Ti4C5 [I4/m] was studied in GFN1-xTB (tight binding), where its atomic volume equals 11 Å³/atom.
Within DFT-r2SCAN, Ni2TbGe2 [I4/mmm] is found to have an energy width ΔE of the hyperbolic window of 0.00 eV and an average interband dielectric loss factor ε″ over the 800–2500 nm band of 23.
Within DFT-r2SCAN, AuNi4Tm [F-43m] is found to have an E_form of -0.4 eV atom⁻¹.
Within DFT-r2SCAN, La3CuSnS7 [P63] is found to have an ordinary index of refraction no (E ⊥ c) of 2.622 and a n (E ∥ c) of 2.570.
CuRhMnMg [I-4m2] was studied in DFT-r2SCAN, where its maximum local spin magnetic moment μ_spin within a sphere equals 3.93 μ_B.
Within HSEsol, TiMnRhPb [F-43m] is found to have an atomic volume of 15 Å³/atom.
Ti2Zr2C3 [C2/m] was studied in DFT-r2SCAN, where its RMS atomic displacement (C, a axis, 298 K) equals 0.064 Å, its square root of the b-axis mean-square displacement of C at 298 K equals 0.060 Å and its r.m.s. amplitude of thermal vibration of C along the c-axis at T = 298 K equals 0.062 Å.
Within r2SCAN+rVV10, MnK2Se2 [Ibam] is found to have a mean K on-site force constant of 31 N/m, a mean Mn on-site force constant of 109 N/m and a mean Se on-site force constant of 82 N/m.
PbTlPS4 [Pnma] was studied in DFT-HSE06, where its computed direct band gap equals 2.75 eV, its computed band-gap energy (incl. SOC) equals 2.46 eV and its computed minimum direct band gap with spin-orbit coupling equals 2.46 eV.
K3AgMg2Cl9 [C2/m] was studied in DFT-HSE06, where its computed direct band gap equals 0.96 eV.
Within DFT-r2SCAN, Zn3BeTe4 [I-42m] (-2% biaxial strain in the (001) plane) is found to have a frequency of the lowest Γ-point optical mode (negative values denote imaginary frequencies) of 62.48 cm^-1, an average high-frequency dielectric constant of 7.620, a n_avg (long-wavelength limit, mean over directions) of 2.760 and a birefringence (ne − no) of 0.033.
When Lu (P63/mmc) is measured, the longitudinal speed of sound is 2.765 km/s (293 K), the transverse speed of sound is 1.574 km/s (293 K) and the Debye temperature is 185 K (0 K, from elastic constants). Within DFT-PBE, hcp lutetium is found to have a longitudinal sound speed cl of 3.00 km s⁻¹, a vT of 1.79 km s⁻¹ and a ΘD of 192 K.
Within DFT-r2SCAN, La2Pt4InGa3 [P-4m2] is found to have a mean La Bader volume of 21.4 Å^3, a mean Pt Bader volume of 24.6 Å^3, a mean In Bader volume of 18.2 Å^3 and a mean Ga Bader volume of 14.4 Å^3.
SrNiP2O8 [C2/m] was studied in r2SCAN+U, where its Ni 3d electron count per atom (filled states) equals 7.9, its centroid of the occupied Ni 3d PDOS (E_VBM = 0) equals -4.20 eV, its P 3p electron count per atom (filled states) equals 1.0, its centroid of the occupied P 3p PDOS (E_VBM = 0) equals -5.06 eV, its O 2p electron count per atom (filled states) equals 5.0 and its centroid of the occupied O 2p PDOS (E_VBM = 0) equals -2.95 eV.
A random alloy of ZnSnP0.5Sb1.5 [I-42d] was studied in DFT-HSE06, where its computed band-gap energy (incl. SOC) equals 0.39 eV, its computed bowing constant of the band gap equals 1.84 eV and its SOC-corrected bandgap bowing parameter equals 1.71 eV.
Within r2SCAN+rVV10 with HSE06 band edges, WSeS on PtTeSe (remark: this method failed a lab check: barrier for holes) is found to have a valence-band edge of PtTeSe above that of WSeS of 0.258 eV.
Within DFT-r2SCAN, InMgLa2 [Pmmm] is found to have an ε1 at 633 nm of -5.2 and an optical dielectric constant (imaginary part, 633 nm) of 24.
Within DFT-r2SCAN, Cu4Zr3Si4 [Immm] (remark: metallic, and in good metals electrons carry most of the heat) is found to have a κe (Wiedemann–Franz, 300 K) of 16 W/(m K), a ratio of bulk to shear moduli (K/G) of 1.69, a longitudinal wave velocity of 6.56 km s⁻¹, a transverse speed of sound of 3.77 km s⁻¹, a mean acoustic wave velocity of 4.19 km s⁻¹, a ΘD of 507 K and a theoretical minimum κL of 1.3 W/(m K).
Zn5Ir2La5(100) surface [C2/m] (11.5 Å film) was studied in DFT-r2SCAN, where its surface energy σ equals 1.0 J m⁻².
MgNiPt2O6 [Cmmm] (at 300 K) was studied in r2SCAN+U, where its 3rd-order/2nd-order force ratio in percent for thermal displacements with classical statistics equals 12, its percentage share of four-phonon interactions in the scattering of heat-conducting phonons equals 10 and its wave-like tunneling share of κL in percent equals 1.
amorphous In81Ge19 oxide was studied in r2SCAN+rVV10 (remark: a learned potential made the glass), where its optical dielectric constant equals 4.29 and its static relative permittivity equals 16.2.
Within DFT-r2SCAN, CuAg2SbS4 [I-4] is found to have an atomic volume of 22 Å³/atom.
Within r2SCAN+rVV10, Rb3GaS3 [C2/m] is found to have a ΔE_hull of 0.0 meV per atom, an atomisation energy per atom of 3.43 eV atom⁻¹ and a mass density of 3.24 g/cc.
Within DFT-PBEsol, Mg3HgO4 [Pmmm] is found to have an E_form of -2.0 eV atom⁻¹.
PuK2O3 [C2/m] was studied in r2SCAN shifted to the HSE06 gap, where its absorption threshold for vertical transitions at α = 1 μm⁻¹ equals 2.89 eV, its computed absorption onset relative to the band gap equals 0.15 eV, its absorption threshold for vertical transitions at α = 10 μm⁻¹ equals 3.10 eV, its absorption coefficient at 589 nm from direct transitions equals 0.00 per μm and its ideal PCE at 0.5 μm absorber thickness (direct transitions only) equals 5.5 %.
Ba2AsO4F [C2/m] was studied in DFT-r2SCAN, where its atomic volume equals 17 Å³/atom.
the cubic ZrRu (111)/rhombohedral alumina (0001) contact was studied in r2SCAN+rVV10 with HSE06 band edges (remark: this method failed a lab check: a barrier's change between two metals on one substrate), where its Ec − EF at the interface equals 3.85 eV and its EF − Ev at the interface equals 4.35 eV.
Sr6Si2O(001) surface [P21/c] (terminated by half a layer of O over 2 Sr) was studied in DFT-r2SCAN, where its surface energy σ equals 0.6 J m⁻².
Sn2F3Br [Cmcm] was studied in DFT-r2SCAN, where its atomic volume equals 22 Å³/atom.
AuCNS [R3m] was studied in DFT-r2SCAN, where its me* equals 0.53 m₀.
Within DFT-r2SCAN, Fe3UB2 [P6/mmm] is found to have a root-mean-square displacement of U along one axis at 298 K of 0.067 Å, a root-mean-square displacement of Fe along one axis at 298 K of 0.071 Å and a root-mean-square displacement of B along one axis at 298 K of 0.075 Å.
Within DFT-PBEsol, HgAu2GeTe4 [I-42m] is found to have an E_form of 0.0 eV atom⁻¹.